- Nb5Si3 (space group I4/mcm): r2SCAN+D4 unit cell volume 512.3 Å³, number of atoms in the cell 32
- MgIrPtAl intermetallic (space group F4̄3m, No. 216): DFT (r2SCAN) unit cell volume (16 atoms) 227.7 Å³
- aluminum indium nitride (AlInN₂) (space group R3̄m, No. 166): DFT-PBEsol unit cell volume (hexagonal axes) 124.8 Å³, number of atoms in the cell 12, volume per atom 10.40 Å³
- strontium bismuth oxide (Sr₄Bi₂O) (space group I4/mmm, No. 139): vdW-DF-C09 unit cell volume (Z = 2) 424.7 Å³
- Mo₃Se₅S (space group Cm, No. 8): DFT (LDA) unit cell volume 345.4 Å³, number of atoms in the cell 18
- GeZrO₄ (space group P2₁/m, No. 11): MACE-MPA-0 (machine-learned potential) unit cell volume 142.9 Å³, number of atoms in the cell 12
- NbRh8 (space group I4/mmm): DFT-PBEsol unit cell volume 249.5 Å³, number of atoms in the cell 18
- Tl₄S₅Te (space group I4/m, No. 87): DFT (r2SCAN) unit cell volume (20 atoms) 510.6 Å³
- Zn₄Te₃O (space group Cm, No. 8): DFT-PBEsol unit cell volume (Z = 2) 388.3 Å³
- tin hafnium oxide (SnHfO₃) (space group R3̄, No. 148): rev-vdW-DF2 unit cell volume (hexagonal axes) 517.3 Å³, number of atoms in the cell 30
- LiTa3B6 (space group Amm2): DFT-PBE unit cell volume 218.2 Å³, number of atoms in the cell 20
- iron nickel oxide (FeNi₃O₄) (space group Pm3̄m, No. 221): DFT-PBE (remark: not the ground state) unit cell volume 76.87 Å³, number of atoms in the cell 8
- Na₃PO₄ (space group I4̄2m, No. 121): MACE-MPA-0 (machine-learned potential) unit cell volume 224.7 Å³, number of formula units Z 2, volume per atom 14.04 Å³
- Sr₂Ni₄SiGe (space group P2₁/m, No. 11): PET-OMat-S (machine-learned potential) unit cell volume 303.2 Å³, number of formula units Z 2
- CaRh6GeBi3 (space group P-6m2): DFT (r2SCAN) unit cell volume (11 atoms) 202.8 Å³
- indium gallium titanium oxide (InGaTiO₅) (space group Pnma, No. 62): r2SCAN+rVV10 unit cell volume (32 atoms) 347.2 Å³